Calculated properties

Y2Sc2Ga2O (I4/mmm); DFT-r2SCAN; Y-4d N(EF) per eV per Y atom: 0.49; Sc-3d N(EF) per eV per Sc atom: 0.13; Ga-4s N(EF) per eV per Ga atom: 0.004; Ga-4p N(EF) per eV per Ga atom: 0.079; O-2p N(EF) per eV per O atom: 0.012
Sr2PdPt3Zn4 (P-4m2); DFT-r2SCAN; average QTAIM atomic volume of Sr: 18.0 Å^3; average QTAIM atomic volume of Pd: 20.8 Å^3; average QTAIM atomic volume of Pt: 26.7 Å^3; average QTAIM atomic volume of Zn: 14.4 Å^3
Ir5InGa4 (P4/mmm); SevenNet-0 (machine-learned potential); cell volume per atom: 15.0 Å³ per atom
Rb7O2BrCl2 (Imm2); r2SCAN+rVV10; absolute value of eQV_zz/h at the bromine nucleus: 8.74 MHz; highest-frequency Br NQR line: 4.61 MHz; main component Vzz of the EFG tensor at Cl: -0.31 ×10²¹ V/m²; EFG asymmetry parameter η at the Cl site: 0.51; absolute value of eQV_zz/h at the chlorine nucleus: 0.613 MHz; highest-frequency Cl NQR line: 0.320 MHz